Cs₂InCrF₆ in Fm3̄m
functional: r2SCAN+U
net magnetic moment μ: 0.0 μ_B/atom